Computed values

DFT-r2SCAN gives Ti3C2N (Immm) a root mean square displacement (RMSD) of N along the crystallographic a axis at 298 K of 0.057 Å, a root-mean-square displacement of nitrogen atoms along b at 298 K of 0.058 Å and an rms displacement of N along c at 298 K of 0.056 Å. r2SCAN+U predicts that rhombohedral Ba4 Co1 O12 Re2 (No. 166) has an rms displacement of Ba along c at 298 K of 0.088 Å, an rms displacement of Ba perpendicular to c at 298 K of 0.081 Å, an rms displacement of Co along c at 298 K of 0.077 Å, an rms displacement of Co perpendicular to c at 298 K of 0.071 Å, an rms displacement of Re along c at 298 K of 0.064 Å and an rms displacement of Re perpendicular to c at 298 K of 0.060 Å. DFT-r2SCAN gives perovskite NdRhO₃ a root mean square displacement (RMSD) of O along the crystallographic a axis at 298 K of 0.077 Å, a root-mean-square displacement of oxygen atoms along b at 298 K of 0.079 Å and an rms displacement of O along c at 298 K of 0.077 Å. DFT-r2SCAN predicts that monoclinic Ba1 Ge1 Mg3 N4 (No. 8) has a root mean square displacement (RMSD) of Ge along the crystallographic a axis at 298 K of 0.059 Å, a root-mean-square displacement of germanium atoms along b at 298 K of 0.063 Å, an rms displacement of Ge along c at 298 K of 0.059 Å, a root mean square displacement (RMSD) of N along the crystallographic a axis at 298 K of 0.075 Å, a root-mean-square displacement of nitrogen atoms along b at 298 K of 0.071 Å and an rms displacement of N along c at 298 K of 0.075 Å. DFT-r2SCAN predicts that orthorhombic N3 W1 Y1 (No. 40) has a root mean square displacement (RMSD) of Y along the crystallographic a axis at 298 K of 0.064 Å, a root-mean-square displacement of yttrium atoms along b at 298 K of 0.098 Å, an rms displacement of Y along c at 298 K of 0.081 Å, a root mean square displacement (RMSD) of W along the crystallographic a axis at 298 K of 0.051 Å, a root-mean-square displacement of tungsten atoms along b at 298 K of 0.056 Å and an rms displacement of W along c at 298 K of 0.062 Å. r2SCAN+rVV10 predicts that UO2(OH)2 (Cmce) has a root mean square displacement (RMSD) of H along the crystallographic a axis at 298 K of 0.156 Å, a root-mean-square displacement of hydrogen atoms along b at 298 K of 0.118 Å and an rms displacement of H along c at 298 K of 0.169 Å. DFT-r2SCAN predicts that monoclinic Pr1 S6 Y3 (No. 11) has a root mean square displacement (RMSD) of S along the crystallographic a axis at 298 K of 0.087 Å, a root-mean-square displacement of sulfur atoms along b at 298 K of 0.088 Å and an rms displacement of S along c at 298 K of 0.086 Å. r2SCAN+rVV10 gives K2NiVS4 (Fddd) a root mean square displacement (RMSD) of V along the crystallographic a axis at 298 K of 0.085 Å, a root-mean-square displacement of vanadium atoms along b at 298 K of 0.111 Å, an rms displacement of V along c at 298 K of 0.118 Å, a root mean square displacement (RMSD) of S along the crystallographic a axis at 298 K of 0.112 Å, a root-mean-square displacement of sulfur atoms along b at 298 K of 0.141 Å and an rms displacement of S along c at 298 K of 0.139 Å. DFT-r2SCAN predicts that monoclinic As2 Ba2 O8 Pd1 (No. 12) has a root mean square displacement (RMSD) of As along the crystallographic a axis at 298 K of 0.083 Å, a root-mean-square displacement of arsenic atoms along b at 298 K of 0.088 Å, an rms displacement of As along c at 298 K of 0.091 Å, a root mean square displacement (RMSD) of O along the crystallographic a axis at 298 K of 0.103 Å, a root-mean-square displacement of oxygen atoms along b at 298 K of 0.122 Å and an rms displacement of O along c at 298 K of 0.121 Å. r2SCAN+U gives orthorhombic La3 O6 V1 (No. 36) a root mean square displacement (RMSD) of O along the crystallographic a axis at 298 K of 0.097 Å, a root-mean-square displacement of oxygen atoms along b at 298 K of 0.092 Å and an rms displacement of O along c at 298 K of 0.089 Å. r2SCAN+rVV10 gives sanguite (KCuCl₃) a root mean square displacement (RMSD) of K along the crystallographic a axis at 298 K of 0.158 Å, a root-mean-square displacement of potassium atoms along b at 298 K of 0.152 Å, an rms displacement of K along c at 298 K of 0.191 Å, a root mean square displacement (RMSD) of Cu along the crystallographic a axis at 298 K of 0.166 Å, a root-mean-square displacement of copper atoms along b at 298 K of 0.148 Å and an rms displacement of Cu along c at 298 K of 0.121 Å. DFT-r2SCAN predicts that monoclinic Fe2 Se3 (No. 12) has a root mean square displacement (RMSD) of Fe along the crystallographic a axis at 298 K of 0.125 Å, a root-mean-square displacement of iron atoms along b at 298 K of 0.125 Å, an rms displacement of Fe along c at 298 K of 0.122 Å, a root mean square displacement (RMSD) of Se along the crystallographic a axis at 298 K of 0.113 Å, a root-mean-square displacement of selenium atoms along b at 298 K of 0.094 Å and an rms displacement of Se along c at 298 K of 0.107 Å. DFT-r2SCAN gives monoclinic NaSbS₂ (No. 15) a root mean square displacement (RMSD) of Na along the crystallographic a axis at 298 K of 0.156 Å, a root-mean-square displacement of sodium atoms along b at 298 K of 0.170 Å, an rms displacement of Na along c at 298 K of 0.153 Å, a root mean square displacement (RMSD) of Sb along the crystallographic a axis at 298 K of 0.123 Å and an rms displacement of Sb along c at 298 K of 0.121 Å. r2SCAN+rVV10 gives monoclinic Sn1 Te4 Y4 (No. 12) a root mean square displacement (RMSD) of Y along the crystallographic a axis at 298 K of 0.096 Å, a root-mean-square displacement of yttrium atoms along b at 298 K of 0.091 Å, an rms displacement of Y along c at 298 K of 0.096 Å, a root mean square displacement (RMSD) of Sn along the crystallographic a axis at 298 K of 0.085 Å, a root-mean-square displacement of tin atoms along b at 298 K of 0.083 Å and an rms displacement of Sn along c at 298 K of 0.084 Å. DFT-r2SCAN predicts that Sc3Ni4Si4 (Immm) has a root mean square displacement (RMSD) of Sc along the crystallographic a axis at 298 K of 0.070 Å, a root-mean-square displacement of scandium atoms along b at 298 K of 0.078 Å, an rms displacement of Sc along c at 298 K of 0.066 Å, a root mean square displacement (RMSD) of Ni along the crystallographic a axis at 298 K of 0.072 Å, a root-mean-square displacement of nickel atoms along b at 298 K of 0.063 Å and an rms displacement of Ni along c at 298 K of 0.072 Å. r2SCAN+rVV10 gives rhombohedral Hf1 In3 Sc3 Se8 (No. 166) an rms displacement of Sc along c at 298 K of 0.110 Å, an rms displacement of Sc perpendicular to c at 298 K of 0.091 Å, an rms displacement of In along c at 298 K of 0.187 Å, an rms displacement of In perpendicular to c at 298 K of 0.164 Å, an rms displacement of Hf along c at 298 K of 0.104 Å and an rms displacement of Hf perpendicular to c at 298 K of 0.090 Å.